{"formula": "Sr2OsGeO6", "sg": "Fm-3m", "xc": "MACE-MPA-0 (machine-learned potential)", "conventional cell volume [Å³]": 489.4, "number of atoms in the cell": 40}
{"formula": "In3AsSb2", "sg": "Imm2", "xc": "DFT-PBEsol", "conventional cell volume [Å³]": 388.5, "number of atoms in the cell": 12}
{"formula": "ZrNb3C4", "sg": "Pmmm", "xc": "PET-OMat-S (machine-learned potential)", "conventional cell volume (8 atoms) [Å³]": 94.36}
{"formula": "WMo3VC5", "sg": "Amm2", "xc": "CHGNet 0.3.0 (machine-learned potential)", "conventional cell volume (Z = 2) [Å³]": 204.4, "volume per atom [Å³]": 10.22}